First-principles data

formula, symmetry, theory, result
Hf2Ni2Rh4B, I4/mmm, r2SCAN, E above hull 0.0 meV per atom; crystal binding energy relative to isolated atoms 6.37 eV per atom; density of states at the Fermi energy 0.54 per eV per atom; bare Sommerfeld coefficient 11.34 mJ/(mol K²); density 12.3 g/cm3; formation energy per atom including spin-orbit coupling -0.818 eV per atom
orthorhombic Ru3Fe, No. 59, r2SCAN, E above hull 85 meV per atom; crystal binding energy relative to isolated atoms 5.80 eV per atom; density of states at the Fermi energy 0.80 per eV per atom; bare Sommerfeld coefficient 7.52 mJ/(mol K²); density 11.37 g/cm3
La6Co2Sn, Immm, r2SCAN, E above hull 54 meV per atom; crystal binding energy relative to isolated atoms 4.27 eV per atom; density of states at the Fermi energy 0.50 per eV per atom; bare Sommerfeld coefficient 10.62 mJ/(mol K²); density 6.75 g/cm3; formation energy per atom including spin-orbit coupling -0.242 eV per atom
rhombohedral Ta3IrK2O12, No. 166, r2SCAN, E above hull 85 meV per atom; crystal binding energy relative to isolated atoms 6.03 eV per atom; density of states at the Fermi energy 0.29 per eV per atom; bare Sommerfeld coefficient 12.4 mJ/(mol K²); density 5.98 g/cm3; formation energy per atom including spin-orbit coupling -2.322 eV per atom
orthorhombic Zn7Cu2Pd2, No. 44, r2SCAN, E above hull 58 meV per atom; crystal binding energy relative to isolated atoms 2.63 eV per atom; density of states at the Fermi energy 0.28 per eV per atom; bare Sommerfeld coefficient 7.2 mJ/(mol K²); density 8.67 g/cm3
rhombohedral Mo2Nb2Ta3, No. 166, r2SCAN, E above hull 36 meV per atom; crystal binding energy relative to isolated atoms 6.95 eV per atom; density of states at the Fermi energy 0.97 per eV per atom; bare Sommerfeld coefficient 15.96 mJ/(mol K²); density 12.65 g/cm3; formation energy per atom including spin-orbit coupling -0.093 eV per atom
tetragonal ZnPd5Sb, No. 123, r2SCAN, E above hull 35 meV per atom; crystal binding energy relative to isolated atoms 3.92 eV per atom; density of states at the Fermi energy 0.31 per eV per atom; bare Sommerfeld coefficient 5.11 mJ/(mol K²); density 10.36 g/cm3; formation energy per atom including spin-orbit coupling -0.409 eV per atom
tetragonal ZnAu6Mg, No. 123, r2SCAN, E above hull 20 meV per atom; crystal binding energy relative to isolated atoms 3.22 eV per atom; density of states at the Fermi energy 0.30 per eV per atom; bare Sommerfeld coefficient 5.60 mJ/(mol K²); density 15.55 g/cm3; formation energy per atom including spin-orbit coupling -0.268 eV per atom
cubic Rh7Ca4As6, No. 229, r2SCAN, E above hull 9 meV per atom; crystal binding energy relative to isolated atoms 4.66 eV per atom; density of states at the Fermi energy 0.38 per eV per atom; bare Sommerfeld coefficient 15.1 mJ/(mol K²); density 7.61 g/cm3
Ag5Cr2Cl12, C2/m, r²SCAN+U, E above hull 35 meV per atom; density of states at the Fermi energy 0.08 per eV per atom; bare Sommerfeld coefficient 3.8 mJ/(mol K²); density 4.02 g/cm3
rhombohedral AlZn2Cu4Sc, No. 166, r2SCAN, E above hull 99 meV per atom; crystal binding energy relative to isolated atoms 3.45 eV per atom; density of states at the Fermi energy 0.38 per eV per atom; bare Sommerfeld coefficient 7.20 mJ/(mol K²); density 6.96 g/cm3
orthorhombic Sn6Ni6La, No. 71, r2SCAN, E above hull 137 meV per atom; crystal binding energy relative to isolated atoms 4.19 eV per atom; density of states at the Fermi energy 0.47 per eV per atom; bare Sommerfeld coefficient 14.6 mJ/(mol K²); density 8.98 g/cm3; formation energy per atom including spin-orbit coupling -0.231 eV per atom